DFT results

When ZrSn3O8 [Pmmm, orthorhombic] is calculated with r2SCAN, the unit cell volume (12 atoms) is 148.3 Å³.

When HfZr2TaSi4 [Pmmm, orthorhombic] is calculated with PET-MAD-S 1.6 (machine-learned potential), the volume of the unit cell (Z = 1) is 139.8 Å³.